First-principles data

compound, space group, method, remark, net moment per formula unit [μB]
MgYLuNi9, R3m, vdW-DF-cx, doubtful, 0.03
Li2CdGe, Fm-3m, r²SCAN+D4, -, 0.00